Calculated properties

tetragonal Sc3RhCo2 (#123)
functional: r2SCAN
DOS spin polarization near E_F: 19.92 %
highest spin magnetic moment among all atomic sites: 1.124 Bohr magnetons

orthorhombic NbCo6Ti5 (#65), at 4 gigapascals
functional: PBEsol
DOS spin polarization near E_F: 6.85 %
highest spin magnetic moment among all atomic sites: 0.721 Bohr magnetons

Hf5Fe4Al (P4/mmm)
functional: HSE06
remark: doubtful
DOS spin polarization near E_F: 36.13 %

Nb2MoVS8 (Pmm2)
functional: HSE06+D3(BJ)
remark: doubtful
DOS spin polarization near E_F: -16.44 %

monoclinic Co2Cu5Ni5 (#12), (001) plane strained biaxially by +1.5%, remaining dimensions unchanged
functional: r2SCAN
DOS spin polarization near E_F: -60.55 %
highest spin magnetic moment among all atomic sites: 2.064 Bohr magnetons
E_strain: 6.140 meV per atom
average in-plane normal stress (+ tensile, − compressive): 5.699 GPa